Calculated properties

[GGA-PBEsol] CrAl12 in Im-3: volume of the unit cell = 414.8 Å³, number of formula units Z = 2
[r2SCAN+rVV10] HfCl4 in P2/c: conventional cell volume (Z = 2) = 268.3 Å³
[r2SCAN+D3(BJ)] WVS4 in Pmma: unit cell volume = 210.4 Å³, number of atoms in the cell = 12, volume per atom = 17.53 Å³
[PET-OMAD-S+D3(BJ) (machine-learned potential)] Ga4TeSe3 in P3m1: unit-cell volume = 386.2 Å³, number of formula units Z = 2, volume per atom = 24.14 Å³
[GGA-PBEsol] AgCuGa2Se4 in I-4: unit cell volume (Z = 2) = 369.0 Å³, volume per atom = 23.06 Å³
[r²SCAN] Mo5Sb4 in I4/m: cell volume = 356.4 Å³, number of atoms in the cell = 18
[r²SCAN] Sc3B4O in P-6m2: conventional cell volume = 83.04 Å³, number of formula units Z = 1, volume per atom = 10.38 Å³
[r²SCAN] YFe11Si in Pmma: volume of the unit cell (Z = 4) = 691.1 Å³